Computed values

1. Mo3Nb (Immm): PET-MAD-S 1.6 (machine-learned potential) unit cell volume 130.1 Å³, number of atoms in the cell 8, volume per atom 16.26 Å³
2. ordered Ti5Ta0.5Nb0.5 (C2/m): DFT-HSE06 conventional cell volume (24 atoms) 418.7 Å³
3. Cl6Mg (P-1): r2SCAN+rVV10 unit cell volume (7 atoms) 169.1 Å³
4. B2 YAu (Pm-3m): DFT-PBEsol cell volume V (2 atoms) 44.64 Å³
5. Ge4O16Si2SnZr (Cm): rigid-ion Morse (force field) unit-cell volume (Z = 2) 472.2 Å³
6. Ca2HfO4 (I4/mmm): DFT-r2SCAN unit cell volume 197.0 Å³, number of atoms in the cell 14, volume per atom 14.07 Å³
7. CsCu4Se2Te (P4/nmm): DFT-r2SCAN conventional cell volume 343.0 Å³, number of formula units Z 2, volume per atom 21.44 Å³
8. Al3Co4Si (P4/mmm): DFT (LDA) conventional cell volume 85.67 Å³, number of formula units Z 1, volume per atom 10.71 Å³
9. NbO4Ti (P-4m2): DFT-PBEsol cell volume (Z = 1) 60.30 Å³
10. Rh4Sb3Te5 (R3): DFT-r2SCAN conventional cell volume (hexagonal axes, 36 atoms) 809.3 Å³
11. Sr3Tm2Si5 (Cmcm): DFT-r2SCAN unit cell volume 1076 Å³, number of atoms in the cell 40
12. RbSnBr3 (Pnma): HSE06+D3 unit cell volume (Z = 4) 705.8 Å³, volume per atom 35.29 Å³